DFT results

- YPd<sub>6</sub>Au<sub>5</sub> (space group Cmmm, #65): r2SCAN Y 4d contribution to N(E<sub>F</sub>) in states per eV per Y atom 0.25, Pd 4d contribution to N(E<sub>F</sub>) in states per eV per Pd atom 0.18, Au 5d contribution to N(E<sub>F</sub>) in states per eV per Au atom 0.095
- Ba3Fe2PtO9 (space group P-3m1): r2SCAN+U Ba 5d contribution to N(E<sub>F</sub>) in states per eV per Ba atom 0.054, Fe 3d contribution to N(E<sub>F</sub>) in states per eV per Fe atom 0.035, Pt 5d contribution to N(E<sub>F</sub>) in states per eV per Pt atom 1.14, O 2p contribution to N(E<sub>F</sub>) in states per eV per O atom 0.28
- Y<sub>5</sub>MgRh<sub>4</sub> (space group P4/mmm, #123): r2SCAN Y 4d contribution to N(E<sub>F</sub>) in states per eV per Y atom 0.49, Rh 4d contribution to N(E<sub>F</sub>) in states per eV per Rh atom 0.47
- Co<sub>4</sub>Zn<sub>3</sub> (space group I4/mmm, #139): r2SCAN Co 3d contribution to N(E<sub>F</sub>) in states per eV per Co atom 0.63, Zn 3d contribution to N(E<sub>F</sub>) in states per eV per Zn atom 0.010
- Co<sub>4</sub>Ga<sub>3</sub>Ge (space group P4/mmm, #123): r2SCAN Co 3d contribution to N(E<sub>F</sub>) in states per eV per Co atom 0.47, Ga 4s contribution to N(E<sub>F</sub>) in states per eV per Ga atom 0.025, Ga 4p contribution to N(E<sub>F</sub>) in states per eV per Ga atom 0.12, Ge 4s contribution to N(E<sub>F</sub>) in states per eV per Ge atom 0.085, Ge 4p contribution to N(E<sub>F</sub>) in states per eV per Ge atom 0.14
- Ti<sub>4</sub>FeRu (space group Amm2, #38): r2SCAN Ti 3d contribution to N(E<sub>F</sub>) in states per eV per Ti atom 0.78, Fe 3d contribution to N(E<sub>F</sub>) in states per eV per Fe atom 0.37, Ru 4d contribution to N(E<sub>F</sub>) in states per eV per Ru atom 0.18
- Pd<sub>2</sub>AgGa<sub>2</sub> (space group P4/mbm, #127): r2SCAN Pd 4d contribution to N(E<sub>F</sub>) in states per eV per Pd atom 0.23, Ag 4d contribution to N(E<sub>F</sub>) in states per eV per Ag atom 0.038, Ga 4s contribution to N(E<sub>F</sub>) in states per eV per Ga atom 0.052, Ga 4p contribution to N(E<sub>F</sub>) in states per eV per Ga atom 0.36
- FeCo4Ir15 (space group P4/mmm): r2SCAN Fe 3d contribution to N(E<sub>F</sub>) in states per eV per Fe atom 0.51, Co 3d contribution to N(E<sub>F</sub>) in states per eV per Co atom 0.89, Ir 5d contribution to N(E<sub>F</sub>) in states per eV per Ir atom 0.83
- MnRh<sub>3</sub>Al<sub>4</sub> (space group Pmmm, #47): r2SCAN Mn 3d contribution to N(E<sub>F</sub>) in states per eV per Mn atom 0.75, Rh 4d contribution to N(E<sub>F</sub>) in states per eV per Rh atom 0.38, Al 3p contribution to N(E<sub>F</sub>) in states per eV per Al atom 0.17
- La<sub>2</sub>RhZn (space group P2/m, #10): r2SCAN La 5d contribution to N(E<sub>F</sub>) in states per eV per La atom 0.82, La 4f contribution to N(E<sub>F</sub>) in states per eV per La atom 0.086, Rh 4d contribution to N(E<sub>F</sub>) in states per eV per Rh atom 0.20, Zn 3d contribution to N(E<sub>F</sub>) in states per eV per Zn atom 0.014
- Sc<sub>2</sub>RhPt (space group P4/mmm, #123): r2SCAN Sc 3d contribution to N(E<sub>F</sub>) in states per eV per Sc atom 0.36, Rh 4d contribution to N(E<sub>F</sub>) in states per eV per Rh atom 0.40, Pt 5d contribution to N(E<sub>F</sub>) in states per eV per Pt atom 0.25
- MgZrPd6 (space group P4/mmm): r2SCAN Zr 4d contribution to N(E<sub>F</sub>) in states per eV per Zr atom 0.61, Pd 4d contribution to N(E<sub>F</sub>) in states per eV per Pd atom 0.55